Simulation summary

| crystal | space group | case | method | remark | result |
|---|---|---|---|---|---|
| Au6Zn8Ga | R-3 | - | DFT-PBEsol | without LO-TO splitting | maximum zone-center phonon frequency (no LO-TO splitting) 205 cm-1 |
| Ca2Hf3O8 | No. 12 | - | DFT-r2SCAN | - | single-crystal elastic constant C44 68.5 GPa; single-crystal elastic constant C55 56.6 GPa; single-crystal elastic constant C66 33.9 GPa; single-crystal elastic constant C15 -2.2 GPa; single-crystal elastic constant C25 -6.3 GPa; single-crystal elastic constant C35 -37.5 GPa |
| Ag2O4Ru | No. 12 | - | DFT-r2SCAN | - | single-crystal elastic constant C46 -6.0 GPa |
| orthorhombic antiperovskite AsCa3N | - | vanadium-on-Ca substitution, site 4c at 0.01 0.25 0.04 | DFT-HSE06 | - | ε(+2/+1) − E_v 0.67 eV; E_c − ε(+2/+1) 1.03 eV; ε(+1/0) − E_v 1.24 eV; E_c − ε(+1/0) 0.46 eV |
| Ag4Mg2Sr | No. 139 | - | DFT-r2SCAN | - | interband imaginary permittivity ε″ at 0.5 eV 37; interband imaginary permittivity ε″ at 0.75 eV 43; interband imaginary permittivity ε″ at 1 eV 46; interband imaginary permittivity ε″ at 1.25 eV 44; interband imaginary permittivity ε″ at 1.5 eV 27; interband imaginary permittivity ε″ at 2 eV 8.9 |
| Al3IrMg3Si2 | No. 189 | - | DFT-r2SCAN | - | d_NN(Al–Si) 2.57 angstrom; d_NN(Ir–Al) 2.57 angstrom; d_NN(Mg–Ir) 2.70 angstrom |
| Co6NiAs4 | P-6m2 | - | DFT-r2SCAN | metallic, and in good metals electrons carry most of the heat | B/G 2.43; longitudinal sound velocity 5.37 km s⁻¹; transverse speed of sound 2.77 km s⁻¹; mean acoustic wave velocity 3.10 km s⁻¹; θ_Debye 400 K; κ_min 1.1 W/m·K |
| MgNiSc2 | No. 123 | point defect Pb(Mg), 1 in 8 | r2SCAN+SOC | - | near-Fermi-level density of states (DOS, window half-width ≈ 0.4 eV) 0.684 states/eV per atom |
| CdIr7 | No. 71 | - | r2SCAN+SOC | - | near-Fermi-level density of states (DOS, window half-width ≈ 0.4 eV) 0.885 states/eV per atom |
| CaNiO4Sc | No. 14 | - | DFT-HSE06 | - | maximum magnetic moment on an individual atom 1.66 Bohr magnetons; magnetization 0.00 T; energy of the lowest non-ferromagnetic order relative to the ferromagnetic state -2 meV per magnetic atom |
| F6SnZn | No. 148 | - | GW (G0W0@r2SCAN) | - | calculated minimum vertical gap between the valence and conduction bands 8.42 eV; quasiparticle weight at the valence band maximum 0.81; QP weight at the CBM 0.87; calculated fundamental gap including spin–orbit effects 8.41 eV; calculated minimum direct band gap with spin-orbit coupling 8.41 eV |
| CCu3LaO5 | No. 54 | - | r2SCAN+rVV10 | - | magnetization M 0.00 Bohr magnetons per atom |
| Cl4CsRb2Tl | No. 10 | - | DFT-HSE06 | - | calculated bandgap 5.19 eV |
| wurtzite AlN | - | vacancy-assisted diffusion of substitutional C on N sites, q = +2 | RPA+ on r2SCAN's orbitals | this method missed its lab check | E_m in the (0 0 1) plane 3.40 eV |
| Ba2F8Pb | No. 8 | - | DFT-r2SCAN | - | mean Bader atomic volume of barium 23.0 Å³; mean Bader atomic volume of lead 12.7 Å³; mean Bader atomic volume of fluorine 14.1 Å³ |
| BaNiO3-type BaSe3Ti | - | - | DFT-r2SCAN | - | mean atomic volume 26.3 A^3/atom |